Crystal  Symmetry  Method  Unit cell volume (8 atoms) [Å³]
gamma-CuBr  F-43m  r2SCAN+rVV10  177.3